First-principles data

Within HSE06, CuAgZnSiSTe3 [P1] (-1.6% biaxial strain in the (001) plane) is found to have a maximum distance from Ag to its first-shell neighbors of 2.762 Å and a lattice strain Δd/d<sub>0</sub> of the (001) planes of 1.896 %. Ag3 La2 Pt3 [Amm2, No. 38] (biaxially strained by +2.4% in the (001) plane) was studied in r2SCAN, where its maximum distance from Ag to its first-shell neighbors equals 3.486 Å and its lattice strain Δd/d<sub>0</sub> of the (001) planes equals -3.359 %.